DFT results

With r²SCAN, we obtain for Sc2ZrRh3Ge3 [Amm2] a mean interband ε2 from 800 to 2500 nm of 23.

Calculations on SrCa2Si6 [C2/m, monoclinic] with r²SCAN yield a mean interband ε2 from 800 to 2500 nm of 3.5.

With r²SCAN, we obtain for NbNiRh2 [P4/mmm, tetragonal] a mean interband ε2 from 800 to 2500 nm of 32.

With r²SCAN, we obtain for SmCuPb [P63mc, hexagonal] a mean interband ε2 from 800 to 2500 nm of 16.

Calculations on Mg3Zn4Ga4 [Immm, orthorhombic] with r²SCAN yield a mean interband ε2 from 800 to 2500 nm of 29.

With r2SCAN+rVV10, we obtain for Ba2Pt2Sb [C2/c, monoclinic] a mean interband ε2 from 800 to 2500 nm of 16.

Calculations on 211 MAX phase V2AlC with r²SCAN yield a mean interband ε2 from 800 to 2500 nm of 23.

With r²SCAN, we obtain for AgAu7Ga2 [I4/mmm, tetragonal] a mean interband ε2 from 800 to 2500 nm of 39.

With r²SCAN, we obtain for CuAu6Zn5 [Cmmm, orthorhombic] a mean interband ε2 from 800 to 2500 nm of 14.

With r²SCAN, we obtain for TiCuGeSi [P4/nmm, tetragonal] a mean interband ε2 from 800 to 2500 nm of 28.

With r²SCAN, we obtain for Y3Ir2PtSn3 [P-62m, hexagonal] a mean interband ε2 from 800 to 2500 nm of 21.

Calculations on Ag2AuSiS4 [I-42m] with r²SCAN yield a mean interband ε2 from 800 to 2500 nm of 6.8.